Compound & Method & Cell volume [Å³] & Number of atoms in the cell & Volume per atom [Å³] \\
\hline
wurtzite aluminum arsenide & vdW-DF3-opt1 & 92.08 & 4 & 23.02 \\